{"compound": "BiSr4I5", "space_group": "C2/m", "system": "iodine-on-bismuth antisite defect (I_Bi), at the allowed chemical potentials that minimize its formation energy", "method": "r²SCAN+rVV10 with HSE06 band edges", "remark": "further charges may be stable", "defect formation energy with E_F halfway between the VBM and CBM [eV]": -0.11}
{"compound": "Ba7ZrB6O18", "space_group": "R-3", "system": "zirconium-on-barium antisite defect (Zr_Ba), Wyckoff 3a (0, 0, 0), at the chemical potential limit that most favors the defect", "method": "r²SCAN with HSE06 band edges", "remark": "further charges may be stable", "defect formation energy with E_F halfway between the VBM and CBM [eV]": -1.20}